compound & space group & system & functional & remark & magnetic ions' share of the states at the poorer edge of the gap by DMFT, taken as 0 if there is no gap or a wide band sets it [%] \\
\hline
Ni$_{3}$Pt & R-3m & double counting: fixed, kelvin: 600 & PBEsol+DMFT at 600 K with a fixed double counting & - & 0.0 \\
SmMnCoSiC & C2/m & double counting: fixed, kelvin: 600 & PBEsol+DMFT at 600 K with a fixed double counting & 4f levels left out & 0.0 \\